Calculated properties

compound	space group	theory	remark	result
KICl2	#62	r2SCAN+rVV10	-	unit cell volume (Z = 4) 484.2 Å³
BiCdO2Cl	#11	MACE-MPA-0+D3(BJ) (machine-learned potential)	-	volume of the conventional unit cell (Z = 2) 190.8 Å³
Cr5Si	#164	MACE-MPA-0 (machine-learned potential)	-	volume of the unit cell (Z = 1) 68.92 Å³
MoZrS5	#107	DFT-PBEsol	-	conventional cell volume 484.6 Å³; number of formula units Z 2
WNi2Pt4Cu5	Cm	SevenNet-l3i5 (machine-learned potential)	doubtful: it relaxed to a cell whose proportions differ from the given one's by over 8%	cell volume V (24 atoms) 320.0 Å³; volume per atom 13.33 Å³
CsLiNp2Se4	Cmcm	r2SCAN+rVV10	-	volume of the unit cell 937.3 Å³; number of formula units Z 4
MgO	-	DFT (r2SCAN)	-	volume of the conventional unit cell (Z = 4) 73.82 Å³; volume per atom 9.227 Å³
Ni2Pd3	I4/mmm	DFT (r2SCAN)	-	conventional cell volume 133.5 Å³; number of formula units Z 2
MgSr7Si4	#215	PET-OMat-S (machine-learned potential)	-	unit-cell volume (12 atoms) 421.7 Å³
full-Heusler FeCo2Si	-	MACE-MPA-0 (machine-learned potential)	-	cell volume 177.0 Å³; number of formula units Z 4
orthorhombic PdGe	-	mBEEF	-	unit cell volume 126.0 Å³; number of formula units Z 4
NiPtCoRu	#99	DFT-PBEsol	-	conventional cell volume (Z = 1) 49.19 Å³
ZnRhBa2	#11	DFT (r2SCAN)	-	volume of the unit cell 264.7 Å³; number of formula units Z 2; volume per atom 33.09 Å³
LaCo6As2	P4/mmm	BEEF-vdW	-	conventional cell volume 133.6 Å³; number of atoms in the cell 9
Mg8SbTe6I	Pmn21	r2SCAN+rVV10	-	unit cell volume (Z = 2) 1085 Å³
Ga4N3F3	Cm	DFT (r2SCAN)	-	volume of the conventional unit cell 223.0 Å³; number of atoms in the cell 20